Simulation summary

crystal & symmetry & theory & result \\
\hline
BaMoO₃Cl₂ & P1, #1 & r2SCAN+rVV10 & cell volume 141.0 Å³; number of atoms in the cell 7 \\
PtBi₂Se & R3̄m, #166 & r2SCAN meta-GGA & cell volume (hexagonal axes, 12 atoms) 304.3 Å³; volume per atom 25.36 Å³ \\